ScAl<sub>7</sub>N<sub>8</sub> in Cm | r2SCAN meta-GGA | Fröhlich polaron binding energy E<sub>p</sub> (hole) 242 meV | electron Fröhlich polaron binding energy 75 meV
Au<sub>8</sub>In<sub>2</sub>Ge in Immm | r2SCAN meta-GGA | ρ × λ (worst axis) 20.7 ×10⁻¹⁶ Ω m²
R-niobia, for T = 300 K | r2SCAN meta-GGA | median mean free path of heat carriers 22 nm | median group speed of heat-conducting phonon modes 3.3 km/s | median lifetime of heat-carrying phonons 6.1 ps
GaSnCl3 in R-3 | r2SCAN+rVV10 | electric field gradient (EFG) V<sub>zz</sub> at gallium nuclei -1.86 ×10²¹ V/m² | η<sub>Q</sub>(Ga) 0.00 | Ga quadrupolar coupling magnitude 7.71 MHz | highest nuclear quadrupole resonance frequency of gallium 3.85 MHz | electric field gradient (EFG) V<sub>zz</sub> at tin nuclei -14.0 ×10²¹ V/m² | η<sub>Q</sub>(Sn) 0.00